Computed values

At the GGA-PBEsol level, GaO3Sc (#194) shows a unit cell volume (Z = 2) of 115.7 Å³ and a volume per atom of 11.57 Å³.
According to vdW-DF3-opt2, NbW (#65) has a unit-cell volume (4 atoms) of 66.47 Å³ and a volume per atom of 16.62 Å³.